Simulation summary

Q: What does HSE06+BSE give for lead tin oxide (PbSnO3) [C2/m]?
A: The ground-state direct-exciton binding energy is 0.419 eV and the 589 nm refractive index with excitonic contributions included is 2.476.